First-principles data

Ta5Mo3 (C2/m)
functional: DFT (r2SCAN)
density of states at the Fermi energy: 0.75 per eV per atom

strontium iron arsenide SrFe2As2 (I4/mmm)
functional: DFT (r2SCAN)
density of states at the Fermi energy: 0.083 per eV per atom

Sc4Co2Ru intermetallic (R-3m)
functional: DFT (r2SCAN)
density of states at the Fermi energy: 0.78 per eV per atom

SrLa2Ru (R3m)
functional: DFT (r2SCAN)
density of states at the Fermi energy: 0.50 per eV per atom

Ir2MnAl intermetallic (P4/mmm)
functional: DFT (r2SCAN)
density of states at the Fermi energy: 0.41 per eV per atom

TaGa intermetallic (Cmcm)
functional: DFT (r2SCAN)
density of states at the Fermi energy: 0.21 per eV per atom

BaAg6Sn6 intermetallic (Immm)
functional: DFT (r2SCAN)
density of states at the Fermi energy: 0.32 per eV per atom

LaHfSn (P4/nmm)
functional: DFT (r2SCAN)
density of states at the Fermi energy: 0.53 per eV per atom

La5RuGa2 (Pbam)
functional: DFT (r2SCAN)
density of states at the Fermi energy: 0.85 per eV per atom

magnesium gold germanide MgAu6Ge2 (C2/m)
functional: DFT (r2SCAN)
density of states at the Fermi energy: 0.27 per eV per atom

Ti3Zn2In2 intermetallic (Cmmm)
functional: DFT (r2SCAN)
density of states at the Fermi energy: 0.47 per eV per atom

La6FeAu2 (P21/c)
functional: DFT (r2SCAN)
density of states at the Fermi energy: 1.03 per eV per atom

ZrCuAuAl intermetallic (P6_3mc)
functional: DFT (r2SCAN)
density of states at the Fermi energy: 0.45 per eV per atom

lutetium iridium germanide Lu4Ir7Ge6 (Im-3m)
functional: DFT (r2SCAN)
density of states at the Fermi energy: 0.29 per eV per atom

AgHf4N3 (R-3m)
functional: DFT (r2SCAN)
density of states at the Fermi energy: 0.21 per eV per atom

Ca3Y3Pt4 intermetallic (Amm2)
functional: DFT (r2SCAN)
density of states at the Fermi energy: 0.64 per eV per atom